Calculated properties

At the PBE level, Ti5NbC3N3 [P3m1] shows a volume of the unit cell of 121.1 Å³ and a number of atoms in the cell of 12.
At the LDA level, SnSi2 [P2/m] shows a volume of the unit cell of 282.7 Å³ and a number of formula units Z of 4.
At the r²SCAN level, ErOF [Cmme] shows a volume of the unit cell (Z = 4) of 136.8 Å³.
According to optB88-vdW, full-Heusler Ba2AuSb has a volume of the unit cell of 577.9 Å³ and a number of atoms in the cell of 16.